crystal; space group; theory; frequency ω of the strongest infrared-active mode [cm-1]; intensity of the strongest IR band [km/mol]; ΣI_IR [km/mol]; highest LO frequency of the IR-active modes [cm-1]
ScNbO4; No. 30; DFT (r2SCAN); 269; 1148; 9303; 834
FeZr2S4; No. 8; r2SCAN and PBEsol+U; 233; 652; 3270; 392
monoclinic K3Co(CN)6; -; DFT (r2SCAN); 2172; 351; 1926; 2178
InAlSb2; No. 122; r2SCAN+rVV10 and r2SCAN; 306; 334; 702; 320
GdCrTeO6; P-31c; r2SCAN+U and HSE06; 468; 2364; 6757; 744
Pt2In2O7; No. 227; DFT (r2SCAN); 678; 2621; 5283; 723
Ba3Mo2O8; No. 5; r2SCAN+U and HSE06; 710; 2341; 9774; 838
InAsF6; No. 148; DFT (r2SCAN); 658; 808; 1884; 714
Al2GeO4; No. 40; DFT (r2SCAN); 606; 764; 5046; 1088
Ba2CuF6; Cmce; r2SCAN and HSE06; 212; 323; 1918; 555
MgHgCd2S4; No. 121; r2SCAN+rVV10 and r2SCAN; 247; 886; 2540; 375
SrMoF5; No. 15; r2SCAN+U and HSE06; 493; 671; 1966; 615
Pb2CdUO6; No. 14; DFT (r2SCAN); 468; 1227; 9052; 645
BaGeV2O8; No. 12; DFT (r2SCAN); 757; 2988; 10598; 1013
SrV2O6; No. 15; DFT (r2SCAN); 657; 4439; 8704; 1034
perovskite CuSeO3; Pnma; r2SCAN and HSE06; 697; 850; 2787; 844